Compound & Space group & Functional & Unit cell volume [Å³] & Number of atoms in the cell \\
\hline
Hf2IrPd3 & P4mm & DFT (r2SCAN) & 100.6 & 6 \\
orthorhombic GdHo$_{2}$Li$_{3}$Pb$_{3}$ & Imm2 & PBE+U & 871.9 & 36 \\